{"compound": "orthorhombic CaMg3Ag", "space_group": "#65", "method": "r2SCAN", "hull distance [meV atom⁻¹]": 12, "cohesive energy (E_coh) [eV atom⁻¹]": 2.18, "DOS(E_F) [per eV per atom]": 0.46, "Sommerfeld constant without mass enhancement [mJ/(mol K²)]": 5.45, "density [g/cm3]": 2.99}
{"compound": "orthorhombic Ca2RuGa2", "space_group": "#71", "method": "r2SCAN", "hull distance [meV atom⁻¹]": 45, "cohesive energy (E_coh) [eV atom⁻¹]": 3.64, "DOS(E_F) [per eV per atom]": 0.52, "Sommerfeld constant without mass enhancement [mJ/(mol K²)]": 6.15, "density [g/cm3]": 4.84}
{"compound": "monoclinic Tl3Cr2PuS6", "space_group": "#12", "method": "r2SCAN", "hull distance [meV atom⁻¹]": 52, "cohesive energy (E_coh) [eV atom⁻¹]": 3.88, "DOS(E_F) [per eV per atom]": 0.14, "Sommerfeld constant without mass enhancement [mJ/(mol K²)]": 3.8, "density [g/cm3]": 7.03, "spin-orbit-corrected formation energy per atom [eV atom⁻¹]": -0.997}
{"compound": "Cr3Ni12Cu", "space_group": "P4/mmm", "method": "r2SCAN", "hull distance [meV atom⁻¹]": 31, "cohesive energy (E_coh) [eV atom⁻¹]": 4.36, "DOS(E_F) [per eV per atom]": 1.01, "Sommerfeld constant without mass enhancement [mJ/(mol K²)]": 38.2, "density [g/cm3]": 8.79}